DFT results

We ran HSE06+D3(BJ) on Hf2H4Se3S [Cm] and found that its volume of the conventional unit cell is 388.9 Å³ and its number of formula units Z is 2.